Calculated properties

Li₂Mn₂GaTe₅ [P2₁] by DFT-r2SCAN -> unit cell volume (20 atoms) 612.4 Å³
Hf₂S [P3̄m1] by DFT-r2SCAN -> unit cell volume (3 atoms) 57.90 Å³
InGa₅AsSb₅ [P3m1] by PET-OMat-S (machine-learned potential) -> cell volume V 359.3 Å³, number of formula units Z 1
Ru₂Pt₃ [R3̄m] by DFT-HSE06 -> unit cell volume (hexagonal axes, Z = 3) 215.8 Å³